Q: What does HSE06 hybrid DFT give for cubic Ti₄Ag₃SrO₁₂ (Im-3)?
A: The calculated energy gap is 1.68 eV.

Task: estimate the HSE06 hybrid DFT result for triclinic C₂₆H₂₆Br₂N₄O₂ (P-1).
Answer: calculated energy gap 1.86 eV

Task: estimate the DD-r2SCANH result for chalcopyrite GaAgS₂ (uniaxial strain ε = +0.75% along [001]).
Answer: calculated energy gap 2.61 eV
In the lab, unstrained GaAgS2 (I-42d) shows a band gap of 2.56 eV.

Task: estimate the HSE06 hybrid DFT result for rhombohedral In₂Se (R-3m).
Answer: calculated energy gap 0.00 eV